Calculated properties

Crystal; Space group; System; Method; Remark; ΔE_sub [eV]
Bi2Ge3O9; P63/m; Sc substituting for Bi, 1 in 4; HSE06; -; -5.1
anti-ThCr2Si2-type BiLa2O2; -; substitutional F impurity at the O site, 1/10 substitution; AM05; doubtful: it includes the strain energy of another functional's geometry; -0.3
InLa2MgN; P4/mmm, tetragonal; substitutional Fe impurity at the Mg site, 1/6 substitution; PBEsol; -; 1.1
Al3Ag5Sr2; C222, orthorhombic; substitutional Cd impurity at the Ag site (site 4 of 4), 1/15 substitution; r²SCAN; -; 0.0